tetragonal SrPdSi3 (I4mm, No. 107) by HSE (remark: without LO-TO splitting) => highest-frequency Γ mode without LO–TO splitting 366 1/cm
orthorhombic K3NaGe2Si2 (Pnma, No. 62) by r²SCAN => formation energy per atom -0.18 eV atom⁻¹
monoclinic Ca2Pd2Ga (C2/c, No. 15) by r²SCAN => worst-axis resistivity scaling figure of merit ρ_0 × λ 51.7 ×10⁻¹⁶ Ω m²
P-4m2 HgCdTe2(100) [zincblende (110)] on P3121 BeF2(10-11) by r2SCAN+rVV10 => work per unit area to separate the interface into two free surfaces 0.513 J/m², shortest distance across the interface 2.26 Å, dipole potential step across the interface -1.76 eV
diamond-cubic Ge (Fd-3m, No. 227) by PET-OMat, Reuss's bound at 300 K, on a structure that the potential relaxed and DFT didn't => bulk modulus B 53 GPa [measured: bulk modulus = 77.2 GPa (diamond, 298 K)]
rhombohedral K2ZrNb6Cl18 (R-3, No. 148) by HSE => theoretical min. direct gap 0.79 eV
Y2ScAs3 (P-3m1) by r²SCAN => Y 4d projected DOS at the Fermi level (states/eV per Y atom) 0.098, Sc 3d projected DOS at the Fermi level (states/eV per Sc atom) 0.10, As 4s projected DOS at the Fermi level (states/eV per As atom) 0.00, As 4p projected DOS at the Fermi level (states/eV per As atom) 0.073
amorphous C67B28Si5 at 2.778 g/cm³ by r2SCAN+rVV10 (remark: a learned potential made the glass; this method failed its lab check; its conductivities tend to be low) => AF thermal conductivity at 600 K 2.55 W/m·K
rhombohedral CuNbO3 (R-3, No. 148) by DD-RSH-CAM => theoretical E_g 2.97 eV [measured: CuNbO3 (C2/m): band gap = 2.0 eV (approximate value)]
tetragonal NaTl2MnCl6 (I4/m, No. 87) by r2SCAN+U+rVV10 shifted to the HSE06 gap => theoretical energy difference ΔE (absorption onset minus band gap) 0.10 eV, lowest photon energy with direct absorption coefficient α_dir ≥ 10 μm⁻¹ 2.84 eV, direct optical absorption coefficient α at λ = 589 nm 2.6 per μm, η_max of an ideal 0.5 μm thick solar cell (direct transitions only) 25.0 %
CuTa2S4 (P3m1) by r2SCAN+rVV10 => density of states at the Fermi energy 0.31 per eV per atom
orthorhombic SrCoAl2 (Cmcm, No. 63) by r²SCAN => width of the energy range where the principal components of Re ε differ in sign 0.00 eV, ⟨ε_2^inter⟩ (800–2500 nm) 33